Simulation summary

* Co₂Ni₄Pd (R3̄m): DFT (r2SCAN) unit cell volume (hexagonal axes) 238.2 Å³, number of atoms in the cell 21